{"formula": "UCe5N6", "sg": "C2/m, no. 12", "xc": "r2SCAN meta-GGA", "DOS at EF with SOC [per eV per atom]": 0.53}
{"formula": "BiSnSb2", "sg": "R-3m, no. 166", "xc": "r2SCAN+rVV10", "DOS at EF with SOC [per eV per atom]": 0.59}
{"formula": "Li6AuCd5", "sg": "Immm", "xc": "r2SCAN meta-GGA", "DOS at EF with SOC [per eV per atom]": 0.29}
{"formula": "MoSb2", "sg": "C2/m, no. 12", "xc": "r2SCAN meta-GGA", "DOS at EF with SOC [per eV per atom]": 0.32}
{"formula": "Zn3PdHf2", "sg": "Fmmm, no. 69", "xc": "r2SCAN meta-GGA", "DOS at EF with SOC [per eV per atom]": 0.73}
{"formula": "Rh2HfMg", "sg": "Fm-3m, no. 225", "xc": "r2SCAN meta-GGA", "DOS at EF with SOC [per eV per atom]": 0.19, "E_coh (SOC) [eV atom⁻¹]": 5.47}
{"formula": "ordered W0.5Mo0.5Cr7", "sg": "P4/mmm, no. 123", "xc": "r2SCAN meta-GGA", "DOS at EF with SOC [per eV per atom]": 0.14}
{"formula": "Sc2PTe", "sg": "R-3m, no. 166", "xc": "r2SCAN meta-GGA", "DOS at EF with SOC [per eV per atom]": 0.45}